Simulation summary

With r2SCAN+rVV10, we obtain for tetragonal Fr₂HgCl₂F₂ (space group I4/mmm, #139) a calculated least direct gap of 3.66 eV, a calculated band gap with spin-orbit coupling of 2.61 eV and a calculated least direct gap with spin-orbit coupling of 3.44 eV. With G0W0@r2SCAN, plus r2SCAN's shift by spin-orbit coupling, we obtain for Ba3Bi2TeO9 (space group P-3c1) (on the r2SCAN structure) a calculated least direct gap of 2.92 eV. With r2SCAN+rVV10, we obtain for rock-salt ScN a formation energy of -2.26 eV per atom. Measurements on it find a formation enthalpy of -75 kcal/mol (298 K). With r2SCAN+U, we obtain for Na2Ti3Cl8 (space group C2/m) a Curie Weiss temperature of -98 K.